Computed values

Compound, Symmetry, System, Method, Share of the heat-carrying phonons' scattering that is by four-phonon collisions at 300 K by the Boltzmann equation in HSE06 [%], Free path beyond which half of the heat is carried at 300 K by the Boltzmann equation in HSE06 [nm]
Gd2Ba6Te3O18, "P-3, No. 147", temperature: 300, HSE06, 17.0, 5.2